Computed values

- PtRh₃Y₂Ge₄ in P-4m2: r²SCAN bare Drude plasma energy 4.03 eV, minimum unscreened plasma energy over polarizations 2.38 eV, lowest plasmon frequency 17.53 eV, plasmonic quality factor −ε1/ε2 at 633 nm 0.32, solar absorptance of an opaque sample 42 %, visible light transmittance of a 10 nm film 37 %
- HfTi3Si4 in Pm: r²SCAN bare Drude plasma energy 2.53 eV, lowest plasmon frequency 18.78 eV, solar absorptance of an opaque sample 46 %, visible light transmittance of a 10 nm film 27 %, bandwidth of hyperbolic dispersion 0.00 eV, average interband ε₂ between 800 and 2500 nm 40
- HfNbN2 in Pbcm: r²SCAN bare Drude plasma energy 3.78 eV, minimum unscreened plasma energy over polarizations 1.76 eV, lowest plasmon frequency 1.86 eV, above-plasmon transparency window width 0.00 eV, solar absorptance of an opaque sample 53 %, visible light transmittance of a 10 nm film 35 %
- VTaS in P2₁/c: r²SCAN bare Drude plasma energy 3.00 eV, minimum unscreened plasma energy over polarizations 2.89 eV, lowest plasmon frequency 22.65 eV, solar absorptance of an opaque sample 43 %, visible light transmittance of a 10 nm film 17 %, bandwidth of hyperbolic dispersion 0.00 eV
- Ag₂Mg₉Ca in I4₁/amd: r²SCAN bare Drude plasma energy 4.04 eV, minimum unscreened plasma energy over polarizations 3.25 eV, lowest plasmon frequency 9.88 eV, plasmonic quality factor −ε1/ε2 at 633 nm 1.4, solar absorptance of an opaque sample 20 %, visible light transmittance of a 10 nm film 26 %
- Au₅Hf₃ in P4/mmm: r²SCAN bare Drude plasma energy 2.84 eV, minimum unscreened plasma energy over polarizations 1.77 eV, lowest plasmon frequency 11.33 eV, solar absorptance of an opaque sample 49 %, visible light transmittance of a 10 nm film 27 %, bandwidth of hyperbolic dispersion 0.00 eV
- SnTiAu₂ in P4/mmm: r²SCAN bare Drude plasma energy 2.71 eV, minimum unscreened plasma energy over polarizations 2.50 eV, lowest plasmon frequency 12.68 eV, solar absorptance of an opaque sample 42 %, visible light transmittance of a 10 nm film 20 %, bandwidth of hyperbolic dispersion 0.00 eV
- Ga₄Au₃Sr₂Ge in P-4m2: r²SCAN bare Drude plasma energy 4.74 eV, minimum unscreened plasma energy over polarizations 2.94 eV, lowest plasmon frequency 12.53 eV, plasmonic quality factor −ε1/ε2 at 633 nm 0.65, solar absorptance of an opaque sample 33 %, visible light transmittance of a 10 nm film 30 %
- ordered Sr₀.₇₅Ca₀.₂₅Mg in P4/mmm: r²SCAN bare Drude plasma energy 4.66 eV, minimum unscreened plasma energy over polarizations 4.56 eV, lowest plasmon frequency 9.29 eV, plasmonic quality factor −ε1/ε2 at 633 nm 0.41, solar absorptance of an opaque sample 33 %, visible light transmittance of a 10 nm film 38 %
- Al₃Ru₄P in Pmmm: r²SCAN bare Drude plasma energy 5.83 eV, minimum unscreened plasma energy over polarizations 5.12 eV, lowest plasmon frequency 1.58 eV, above-plasmon transparency window width 0.00 eV, solar absorptance of an opaque sample 45 %, visible light transmittance of a 10 nm film 39 %
- Ga₈NiZr₂ in P4/mmm: r²SCAN bare Drude plasma energy 4.77 eV, minimum unscreened plasma energy over polarizations 3.45 eV, lowest plasmon frequency 15.22 eV, plasmonic quality factor −ε1/ε2 at 633 nm 0.12, solar absorptance of an opaque sample 35 %, visible light transmittance of a 10 nm film 21 %
- Zr4NiIr in I422: r²SCAN bare Drude plasma energy 3.03 eV, minimum unscreened plasma energy over polarizations 2.84 eV, lowest plasmon frequency 16.28 eV, plasmonic quality factor −ε1/ε2 at 633 nm 0.17, solar absorptance of an opaque sample 37 %, visible light transmittance of a 10 nm film 20 %
- Ni₇Gd₂ in R-3m: r²SCAN bare Drude plasma energy 2.82 eV, minimum unscreened plasma energy over polarizations 2.32 eV, plasmonic quality factor −ε1/ε2 at 633 nm 0.24, solar absorptance of an opaque sample 37 %, visible light transmittance of a 10 nm film 20 %, average interband ε₂ between 800 and 2500 nm 47
- ordered Sr₀.₅Ca₀.₅Zn in Fm-3m: r²SCAN bare Drude plasma energy 5.20 eV, lowest plasmon frequency 9.42 eV, plasmonic quality factor −ε1/ε2 at 633 nm 0.44, solar absorptance of an opaque sample 31 %, visible light transmittance of a 10 nm film 37 %, average interband ε₂ between 800 and 2500 nm 21
- In₄Pd₃Ir in P4/mmm: r²SCAN bare Drude plasma energy 6.29 eV, minimum unscreened plasma energy over polarizations 6.15 eV, lowest plasmon frequency 12.03 eV, plasmonic quality factor −ε1/ε2 at 633 nm 0.26, solar absorptance of an opaque sample 36 %, visible light transmittance of a 10 nm film 40 %
- Zn₂CuSr in R-3m: r²SCAN bare Drude plasma energy 6.04 eV, minimum unscreened plasma energy over polarizations 3.15 eV, lowest plasmon frequency 10.36 eV, plasmonic quality factor −ε1/ε2 at 633 nm 1.0, solar absorptance of an opaque sample 31 %, visible light transmittance of a 10 nm film 50 %
- IrCr₄Mo in F-43m: r²SCAN bare Drude plasma energy 3.54 eV, minimum unscreened plasma energy over polarizations 3.36 eV, lowest plasmon frequency 12.46 eV, plasmonic quality factor −ε1/ε2 at 633 nm 0.13, solar absorptance of an opaque sample 33 %, visible light transmittance of a 10 nm film 10 %
- Y6CTe5 in C2/m: r²SCAN+rVV10 bare Drude plasma energy 2.86 eV, minimum unscreened plasma energy over polarizations 2.74 eV, lowest plasmon frequency 0.93 eV, above-plasmon transparency window width 0.00 eV, solar absorptance of an opaque sample 66 %, visible light transmittance of a 10 nm film 67 %
- ordered Hf₀.₅Zr₀.₅Sn₂ in Amm2: r²SCAN bare Drude plasma energy 3.29 eV, minimum unscreened plasma energy over polarizations 2.13 eV, lowest plasmon frequency 15.10 eV, solar absorptance of an opaque sample 42 %, visible light transmittance of a 10 nm film 17 %, bandwidth of hyperbolic dispersion 0.00 eV
- In₂Au₆Ti in C2/m: r²SCAN bare Drude plasma energy 4.36 eV, minimum unscreened plasma energy over polarizations 3.91 eV, lowest plasmon frequency 10.71 eV, plasmonic quality factor −ε1/ε2 at 633 nm 0.30, solar absorptance of an opaque sample 36 %, visible light transmittance of a 10 nm film 17 %
- GaZrMg₂ in P4/mmm: r²SCAN bare Drude plasma energy 4.33 eV, minimum unscreened plasma energy over polarizations 3.82 eV, lowest plasmon frequency 14.03 eV, solar absorptance of an opaque sample 46 %, visible light transmittance of a 10 nm film 29 %, bandwidth of hyperbolic dispersion 0.00 eV
- Al₇CuLa₂ in P4mm: r²SCAN bare Drude plasma energy 2.88 eV, minimum unscreened plasma energy over polarizations 2.57 eV, lowest plasmon frequency 13.64 eV, plasmonic quality factor −ε1/ε2 at 633 nm 0.11, solar absorptance of an opaque sample 37 %, visible light transmittance of a 10 nm film 17 %
- Pt₉Ti₂Zr in P4/mmm: r²SCAN bare Drude plasma energy 2.05 eV, minimum unscreened plasma energy over polarizations 1.80 eV, solar absorptance of an opaque sample 41 %, visible light transmittance of a 10 nm film 9 %, bandwidth of hyperbolic dispersion 0.00 eV, average interband ε₂ between 800 and 2500 nm 27
- Ga₁₂NiLu₄ in Im-3m: r²SCAN bare Drude plasma energy 3.42 eV, lowest plasmon frequency 14.63 eV, plasmonic quality factor −ε1/ε2 at 633 nm 0.19, solar absorptance of an opaque sample 31 %, visible light transmittance of a 10 nm film 13 %, average interband ε₂ between 800 and 2500 nm 69